Simulation summary

[r²SCAN+rVV10] CuI2Tl in I-4m2: unit-cell volume = 253.4 Å³, number of atoms in the cell = 8
[HSE12s] ZnY2ScN in P4/mmm: cell volume = 100.8 Å³, number of atoms in the cell = 5, volume per atom = 20.17 Å³
[MACE-MPA-0 (machine-learned potential)] RuNiAl2 in P4/mmm: conventional cell volume = 51.62 Å³, number of atoms in the cell = 4
[r²SCAN+U+rVV10] Cl3CoRb in Pm-3m: unit cell volume (Z = 1) = 117.2 Å³
[r²SCAN+D4] Cl5GaNbO in P-1: cell volume V = 437.8 Å³, number of atoms in the cell = 16
[MACE-MPA-0 (machine-learned potential)] CaO6SrTi2 in Fm-3m: unit cell volume (40 atoms) = 480.6 Å³
[DFT-PBEsol] MgNbZn2 in P4/mmm: cell volume (Z = 1) = 63.09 Å³
[DFT (r2SCAN)] Ca2Pd2Zn in Immm: volume of the conventional unit cell (10 atoms) = 211.9 Å³
[HSE06+D3] AgHgI2 in P-1: unit cell volume (Z = 2) = 258.2 Å³
[r²SCAN+rVV10] Cs2Hg3I8 in Cm: unit cell volume (26 atoms) = 1159 Å³
[DFT-PBEsol] Mg3Zn2Se2Te3 in Imm2: unit-cell volume (20 atoms) = 569.3 Å³
[PET-OMat-S (machine-learned potential)] HfMoO4 in Cmmm: unit-cell volume = 148.5 Å³, number of atoms in the cell = 12, volume per atom = 12.38 Å³